Simulation summary

I-42m Cu2CdSiTe4(110) on R-3m RbHoSe2(10-14) by r2SCAN+rVV10 → work of separation per unit area 0.404 J/m², smallest cross-interface atomic separation 2.34 angstrom, dipole potential step across the interface 0.928 eV